First-principles data

Au3Sn2Sb2 (C2/m, monoclinic) by r2SCAN+rVV10 -> field gradient Vzz (Sn) -5.58 ×10²¹ V/m², field gradient's asymmetry (Sn) 0.24, field gradient Vzz (Sb) 10.3 ×10²¹ V/m², field gradient's asymmetry (Sb) 0.46, quadrupole coupling size (Sb) 135 MHz, highest NQR line (Sb) 39.1 MHz
Ca3Pd (Cmcm) by r2SCAN -> permittivity at 633 nm (ε1) -8.6, permittivity at 633 nm (ε2) 6.1